Compound & Symmetry & System & Functional & Thermopower S with 1e+18 carriers/cm³ at 900 K [uV/K] & Thermopower S with 1e+19 carriers/cm³ at 900 K [uV/K] & Thermopower S with 1e+20 carriers/cm³ at 900 K [uV/K] & Thermopower S with 1e+21 carriers/cm³ at 900 K [uV/K] \\
\hline
monoclinic C14H6AgN7O3 & Cm & mobile holes (h⁺) & HSE06 + spin-orbit coupling & 722 & 524 & 324 & 111 \\